Calculated properties

| Compound | Space group | Method | Result |
|---|---|---|---|
| SnVO4 | I41md | GW (G₀W₀@r²SCAN) | calculated minimum vertical gap between the valence and conduction bands 1.51 eV; QP weight at the VBM 0.68; quasi-particle pole strength at the conduction band bottom 0.68 |
| Zr3Pt4As4 | I-42m | r2SCAN meta-GGA | V/N 20.8 A^3/atom |
| MnGaCr2Te6 | R3 | r²SCAN+rVV10 | magnetization 0.45 T; P(E_F) 99 % |
| C10H14CoN4O8 | P-1 | r²SCAN+rVV10 | site-resolved magnetic moment (Co) 2.59 μ_B |